Computed values

AgMnMoO4 (space group Imma) by PBE+U → conventional cell volume 381.6 Å³, number of formula units Z 4
hafnium indium nitride Hf<sub>2</sub>InN (space group P6<sub>3</sub>/mmc, #194) by DFT (PBEsol) → conventional cell volume 130.8 Å³, number of formula units Z 2
cubic KSbF<sub>6</sub> by r2SCAN meta-GGA → conventional cell volume 1047 Å³, number of formula units Z 8
NaAsSe<sub>2</sub> (space group Pbca, #61) by MS2 → conventional cell volume (64 atoms) 1693 Å³